Simulation summary

| Compound | Space group | Functional | Average volume per atom [A^3/atom] |
|---|---|---|---|
| Sr2MnO3F | P4/nmm | r2SCAN+U | 13.8 |